According to r2SCAN, Cr1 S1 Se1 (C2/m, #12) has a unit cell volume of 235.9 Å³ and a number of atoms in the cell of 12.